First-principles data

Task: estimate the r2SCAN result for In8Sn3Sr3 [Immm].
Answer: colour parameter L* 85, a* value -1, CIELAB b* -2 and C*_ab 2

Q: What does r2SCAN+rVV10 give for CuIS9Zn9 [Pmc2_1]?
A: The cell volume per atom is 20.1 Å^3/atom.

Task: estimate the r2SCAN result for AgGeF5 [C2/c].
Answer: vibrational free energy at 50 K 53 meV atom⁻¹, vibrational free energy at 100 K 49 meV atom⁻¹, vibrational free energy at 200 K 34 meV atom⁻¹, vibrational free energy at 298 K 11 meV atom⁻¹, vibrational free energy at 600 K -100 meV atom⁻¹ and vibrational free energy at 1000 K -304 meV atom⁻¹

Q: What does r2SCAN give for C16H30N4O2S2 [P-1]?
A: The bandgap (r2SCAN, SOC not included) is 2.94 eV.

Task: estimate the r2SCAN result for Hg2Se3TeZn2 [C2].
Answer: lowest ω_opt(Γ) (< 0 if imaginary) 26.03 cm^-1

Q: What does r2SCAN give for Al7Ga4Mg3 [C2/m]?
A: The reflectivity for light of wavelength 450 nm is 80 %, the reflectivity for light of wavelength 550 nm is 74 %, the reflectivity for light of wavelength 633 nm is 70 % and the reflectivity for light of wavelength 650 nm is 71 %.

Q: What does HSEsol give for AlSi2B4O5N4(OH) [P-1]?
A: The computed smallest valence-to-conduction band separation at the same k-point is 5.83 eV, the crystal density is 2.48 g/cm3 and the energy relative to the most stable decomposition products is 19 meV atom⁻¹.

Q: What does r2SCAN+rVV10 give for SrMgSnBr6 [P42nm]?
A: The energy above hull (E_hull) is 73 meV atom⁻¹, the atomization energy per atom is 3.37 eV/atom, the crystal density is 3.94 g/cm3 and the spin-orbit-corrected formation energy per atom is -1.576 eV/atom.

Task: estimate the r2SCAN+rVV10 result for Ba2BiInTe5 [Cmc2_1].
Answer: G 17.2 GPa, Young modulus 44.0 GPa, Poisson coefficient 0.28, crystal density 6.20 g/cm3, hydrostatic bulk modulus 32.4 GPa and universal elastic anisotropy index 0.67

Task: estimate the r2SCAN result for InNb3Zr2 [P4/mmm].
Answer: magnetic moment per atom 0.00 Bohr magnetons per atom

Q: What does PBEsol give for PdPtTi [P6_3/mmc]?
A: The cell volume per atom is 15.1 Å^3/atom.

Task: estimate the r2SCAN result for AuPu2Tc [P4/mmm].
Answer: D(E_F) with spin-orbit interaction 1.65 per eV per atom

Task: estimate the HSE06 + spin-orbit coupling result for Zr2Pd2InSb [I-42d].
Answer: thermopower S (undoped, T = 300 K) -390 μV K⁻¹, thermopower S (undoped, T = 600 K) -232 μV K⁻¹ and thermopower S (undoped, T = 900 K) -185 μV K⁻¹

Task: estimate the r2SCAN result for D019 InTi3(10-10) surface [P6_3/mmc] (TiIn-terminated, with 2 Ti beneath).
Answer: average surface stress (f_xx + f_yy)/2 (positive in tension) 2.1 N/m

Q: What does r2SCAN give for Cu3Se2Te2V [Cmm2]?
A: The static ε_r is 9.6.

Q: What does r2SCAN give for BiO6PdTe [P-31c]?
A: The electron effective mass in the ab plane is 1.0 m₀ and the effective mass of electrons along the crystallographic c axis is 0.90 m₀.

Q: What does r2SCAN+rVV10 give for Br4CsTl2 [Cmcm]?
A: The cell volume per atom is 36.2 Å^3/atom.

Task: estimate the r2SCAN with the coupling to phonons result for Ti6SiC4 [Cmcm].
Answer: linear specific heat coefficient at the r2SCAN level 9.82 mJ/(mol K²)

Q: What does r2SCAN give for Rb3YbV2O8 [P-3m1]?
A: The cell volume per atom is 17.2 Å^3/atom.

Task: estimate the PET-MAD-S 1.6 (machine-learned potential) result for FN2Rb2 [C2/m] (strained +2.4% in shear between [001] and [010]).
Answer: strain-induced change in total energy 0.560 meV atom⁻¹ and shearing stress 0.315 GPa

Q: What does HSE06 give for Al2Sc3Zn(110) surface [P4/mmm] (t_film = 9.3 Å)?
A: The DOS within ~0.2 eV of E_F is 0.468 states/eV per atom.

Q: What does LAK give for Mo5Ta3 [P4mm]?
A: The DOS within ~0.2 eV of E_F is 0.506 states/eV per atom.

Q: What does r2SCAN give for Au4LaPd [P-6m2]?
A: The computed band gap is 0.00 eV.

Q: What does r2SCAN give for BLaO6W [P2_1]?
A: The hole Fröhlich parameter α_h is 6.27 and the mean LO phonon frequency ω_LO is 51 meV.